According to r2SCAN, Al<sub>3</sub>IrZr<sub>3</sub> (Cmcm, orthorhombic) has a colour CIELAB (L*) of 76, a colour CIELAB (a*) of 0.00, a colour CIELAB (b*) of 6 and a colour CIELAB (C*) of 6.